Calculated properties

With DFT (r2SCAN), we obtain for CaZnSn in P63mc an energy of formation of -0.59 eV per atom. With DFT (r2SCAN), we obtain for tetragonal Cu1 Pd1 Pt1 in I4mm a mean Bader basin volume (Pd) of 14.8 Å³, a mean Bader basin volume (Pt) of 16.6 Å³ and a mean Bader basin volume (Cu) of 10.5 Å³. With DFT (PBEsol), we obtain for Cs3AuCl2 in I4/mmm a hole mass (harmonic mean over directions) of 0.649 m_e, a shear modulus (Hill average) of 5.92 GPa, a Young's modulus (Hill average) of 15.40 GPa, an elastic constant C11 of 20.31 GPa and an elastic constant C12 of 14.32 GPa. With r²SCAN+rVV10 with HSE06 band edges, we obtain for HfSeS on In2Se3-oct (remark: this method failed a lab check: barrier for holes) a hole barrier from the lower sheet into the upper of -0.750 eV.